Computed values

At the DFT-HSE06 level, ZnTiSb2O6 (P1) shows a clamped-ion dielectric permittivity ε(∞) of 4.69, a n of 2.17, a birefringence of 0.139, a reflectance R (hν < E_g) of 0.135 and a clamped-ion polarisability of 17.9 Å³ per formula unit.